Calculated properties

Within r2SCAN, tetragonal NdPaC2(100) surface [I41/amd, #141] is found to have a surface energy of 0.88 J/m2.

Within r2SCAN+rVV10 and HSE06, orthorhombic CsGdSiS4 [P212121, #19] (remark: signs depend on the cell's orientation) is found to have a piezoelectric matrix element d14 (strain-charge form) of 0.0 pC/N, a piezoelectric matrix element d25 (strain-charge form) of 2.6 pC/N and a piezoelectric matrix element d36 (strain-charge form) of -2.2 pC/N.

tetragonal BeGeP2 [I-42d, #122] was studied in r2SCAN, where its E above hull equals 0.0 meV/atom, its E_coh equals 3.95 eV atom⁻¹ and its crystal density equals 3.41 g/cm³.

triclinic ordered Ag2Si0.5Ge0.5S3 [P1, #1] was studied in r2SCAN (remark: doubtful), where its orientationally averaged effective hole mass (harmonic average) equals 1.465 m_e.

Within r2SCAN with HSE06 band edges, Er3Si5 on Si(110), with segregated Ba (remark: this method failed its lab check; 4f levels left out) is found to have an n-type Schottky barrier height of 0.63 eV and a p-type Schottky barrier height of 0.48 eV.

trigonal Na2SO3 [P-3, #147] was studied in r2SCAN shifted to the HSE06 gap, where its static refractive index n(0) equals 1.60, its high-frequency relative permittivity equals 2.57, its refractive index at a wavelength of 589 nm equals 1.62, its long-wavelength refractive-index anisotropy equals 0.086, its birefringence at 589 nm equals 0.090 and its Abbe's number equals 53. Measurements on it find a refractive index of 1.565.

Within r2SCAN+rVV10, cubic Fe3In [Pm-3n, #223] is found to have a N(E) within ~0.2 eV of EF of 0.623 states/eV per atom, a spin polarization near the Fermi level of -34.97 % and a highest spin moment of any atom of 2.806 Bohr magnetons.

Within r2SCAN+rVV10, triclinic C14H8N2O8 [P-1, #2] is found to have a me* along a of 1.9 m_e and a conduction-band effective mass 2° off the ac-plane normal of 11 m_e.